Calculated properties

- K2MgSe2 (space group Ibam, orthorhombic): r2SCAN, of the electrons alone, at long wavelengths birefringence δ 0.074, n 1.877
- aluminum orthotantalate (space group C2/m, monoclinic): r2SCAN, of the electrons alone, at long wavelengths birefringence δ 0.087, n 1.910